Crystal & Space group & Functional & Result \\
\hline
LaRhAgGa2 & P4/nmm & DFT (r2SCAN) & volume of the conventional unit cell 200.3 Å³; number of formula units Z 2 \\
ZrSi4C5 & P3m1 & GFN1-xTB (tight binding) & cell volume 123.6 Å³; number of atoms in the cell 10; volume per atom 12.36 Å³ \\
AlBa2O6Ta & Fm-3m, No. 225 & r²SCAN+D3(BJ)-ATM & cell volume 503.8 Å³; number of atoms in the cell 40 \\
O4PbSi & I-4, No. 82 & DFT-PBEsol & cell volume 216.2 Å³; number of formula units Z 2 \\